DFT results

Compound  Symmetry  Functional  Result
O6 Pt1 Sb1 Y1  P312, trigonal  PBEsol  volume of the conventional unit cell 114.0 Å³; number of formula units Z 1; volume per atom 12.67 Å³
Hg1 O3 Pb1  R32, rhombohedral  PBE  volume of the unit cell (hexagonal axes) 458.3 Å³; number of atoms in the cell 30
Al2 Ga1 N2 P1  P3m1, trigonal  LDA  unit cell volume 79.96 Å³; number of atoms in the cell 6
Y2AgGe  Amm2  PET-OMAD-S (machine-learned potential)  volume of the unit cell (Z = 2) 186.0 Å³; volume per atom 23.25 Å³
Cu1 P1 Sb2 Ti2  Cm, monoclinic  HSE06  volume of the conventional unit cell (Z = 4) 431.1 Å³
RbAu3Se2  P-3m1  PBEsol  conventional cell volume 168.1 Å³; number of atoms in the cell 6
Na3Al2H9  P63/m  r²SCAN+rVV10  cell volume (Z = 2) 411.9 Å³; volume per atom 14.71 Å³
Si9C  R3m  PET-MAD-S 1.6 (machine-learned potential)  unit cell volume (hexagonal axes, Z = 3) 543.9 Å³